Na2UNpN4 (P2/m)
functional: r²SCAN
electron effective mass for density of states calculations: 11 m₀
effective DOS N_c (T = 300 K): 9.8e+20 per cm³
energy difference from the first conduction band to the next with the same spin: 0.44 eV
hole eff. mass: 2.9 m₀
valence band DOS mass: 12 m₀
N_V (300 K): 1.1e+21 per cm³

Sr3P2F (C2/c)
functional: r2SCAN+rVV10
electron effective mass for density of states calculations: 3.2 m₀
effective DOS N_c (T = 300 K): 1.4e+20 per cm³
CB1–CB2 separation: 0.28 eV
hole eff. mass: 2.7 m₀
valence band DOS mass: 3.7 m₀
N_V (300 K): 1.8e+20 per cm³

Na4PbGe2S6 (C2)
functional: r²SCAN
electron effective mass for density of states calculations: 0.95 m₀
effective DOS N_c (T = 300 K): 2.3e+19 per cm³
CB1–CB2 separation: 0.78 eV
hole eff. mass: 1.1 m₀
valence band DOS mass: 2.2 m₀
N_V (300 K): 8.2e+19 per cm³

Ca2YNbO6 (P21/c)
functional: r²SCAN
electron effective mass for density of states calculations: 1.2 m₀
effective DOS N_c (T = 300 K): 3.3e+19 per cm³
CB1–CB2 separation: 0.07 eV
hole eff. mass: 4.3 m₀
valence band DOS mass: 8.9 m₀
N_V (300 K): 6.7e+20 per cm³

Cs2VF4 (I4/mmm)
functional: r2SCAN+U
electron effective mass for density of states calculations: 0.46 m₀
effective DOS N_c (T = 300 K): 7.9e+18 per cm³
energy difference from the first conduction band to the next with the same spin: 0.36 eV
separation of the two highest valence bands in the VBM spin channel: 0.00 eV

Ra2InO3F (P4/nmm)
functional: r²SCAN
electron effective mass for density of states calculations: 0.32 m₀
effective DOS N_c (T = 300 K): 4.5e+18 per cm³
CB1–CB2 separation: 0.39 eV
hole eff. mass: 0.98 m₀
valence band DOS mass: 2.4 m₀
N_V (300 K): 9.4e+19 per cm³

SrFeOSe (Cmc21)
functional: r²SCAN
electron effective mass for density of states calculations: 1.3 m₀
effective DOS N_c (T = 300 K): 3.8e+19 per cm³
energy difference from the first conduction band to the next with the same spin: 0.21 eV
hole eff. mass: 14 m₀
valence band DOS mass: 20 m₀
N_V (300 K): 2.2e+21 per cm³

NaLi3GeO4 (I41/a)
functional: r²SCAN
electron effective mass for density of states calculations: 0.51 m₀
effective DOS N_c (T = 300 K): 9.2e+18 per cm³
CB1–CB2 separation: 1.75 eV
hole eff. mass: 11 m₀
valence band DOS mass: 9.6 m₀
N_V (300 K): 7.5e+20 per cm³

RbBrO4 (Pnma)
functional: r²SCAN
electron effective mass for density of states calculations: 0.81 m₀
effective DOS N_c (T = 300 K): 1.8e+19 per cm³
CB1–CB2 separation: 0.46 eV
hole eff. mass: 16 m₀
valence band DOS mass: 20 m₀
N_V (300 K): 2.2e+21 per cm³

C13H18N6O (P-1)
functional: r2SCAN+rVV10
electron effective mass for density of states calculations: 7.7 m₀
effective DOS N_c (T = 300 K): 5.4e+20 per cm³
CB1–CB2 separation: 0.00 eV
hole eff. mass: 11 m₀
valence band DOS mass: 8.7 m₀
N_V (300 K): 6.5e+20 per cm³

K3Ca2PaTe6 (C2/m)
functional: r2SCAN+rVV10
electron effective mass for density of states calculations: 24 m₀
effective DOS N_c (T = 300 K): 2.9e+21 per cm³
CB1–CB2 separation: 0.12 eV
hole eff. mass: 2.0 m₀
valence band DOS mass: 3.3 m₀
N_V (300 K): 1.5e+20 per cm³

Cs2TiI4 (Fmmm)
functional: r2SCAN+U+rVV10
electron effective mass for density of states calculations: 3.6 m₀
effective DOS N_c (T = 300 K): 1.7e+20 per cm³
energy difference from the first conduction band to the next with the same spin: 0.54 eV
hole eff. mass: 3.9 m₀
valence band DOS mass: 5.1 m₀
N_V (300 K): 2.9e+20 per cm³